formula, symmetry, theory, electronic band gap (r2SCANh hybrid meta-GGA) [eV], difference between the direct and fundamental band gaps (r2SCANh) [eV]
NaCrGeS4, Pm, r2SCANh, 1.54, 0.33